Computed values

SrNiSi$_{3}$ (strontium nickel silicide) (No. 107) / r²SCAN / one-dimensional rms displacement of Sr atoms at 0 K 0.039 angstrom / one-dimensional rms displacement of Ni atoms at 0 K 0.040 angstrom / one-dimensional rms displacement of Si atoms at 0 K 0.052 angstrom
NaNiH$_{3}$ (sodium nickel hydride) (No. 221) / r²SCAN / one-dimensional rms displacement of Na atoms at 0 K 0.061 angstrom / one-dimensional rms displacement of Ni atoms at 0 K 0.040 angstrom / one-dimensional rms displacement of H atoms at 0 K 0.134 angstrom